NaBaGe2 [Pnma] by r²SCAN+rVV10 → highest plasma frequency 3.13 eV, ratio of the highest to the middle plasma frequency 1.9
La3Ge2IBr2 [C2/m] by r²SCAN+rVV10 → highest plasma frequency 2.91 eV, ratio of the highest to the middle plasma frequency 3.9